Computed values

Task: estimate the r2SCAN+U result for CoMg5O6 [C2/m] (300 K).
Answer: frequency below which heat is carried in 100 nm grains (50%) 174 cm-1 and frequency below which heat is carried in 100 nm grains (90%) 416 cm-1

Task: estimate the r²SCAN result for Sc4SnSbO [Cmcm].
Answer: permittivity at 633 nm (ε1) 5.9 and permittivity at 633 nm (ε2) 11

Q: What does r2SCAN+rVV10 give for C16H8F4I2N4 [P-1]?
A: The elastic constant (C11) is 27.2 GPa, the elastic constant (C12) is 22.1 GPa, the elastic constant (C13) is 11.7 GPa, the elastic constant (C22) is 37.3 GPa, the elastic constant (C23) is 14.8 GPa and the elastic constant (C33) is 15.1 GPa.

Task: estimate the r2SCANh result for BaV2O6·H2O [P212121].
Answer: computed band gap 4.49 eV

Q: What does r²SCAN give for CuLi2Sb [F-43m]?
A: The distance to the next valence band is 0.00 eV.

Q: What does PBEsol+D3 give for Al2S2Se3 [Cm]?
A: The mean electron mass is 0.57 m_e.

Task: estimate the r²SCAN result for As3C3Hf4Ta2 [C2/c].
Answer: states at the Fermi level per eV per atom of its element (Hf 5d) 0.33, states at the Fermi level per eV per atom of its element (Ta 5d) 0.45, states at the Fermi level per eV per atom of its element (C 2p) 0.062, states at the Fermi level per eV per atom of its element (As 4s) 0.011 and states at the Fermi level per eV per atom of its element (As 4p) 0.14

Task: estimate the r2SCAN+rVV10 result for C4H10Cl2NOP [P2_1/c].
Answer: nearest neighbours (H–N) 1.03 Å, nearest neighbours (C–H) 1.09 Å, nearest neighbours (P–O) 1.47 Å, nearest neighbours (C–N) 1.50 Å and nearest neighbours (P–Cl) 2.03 Å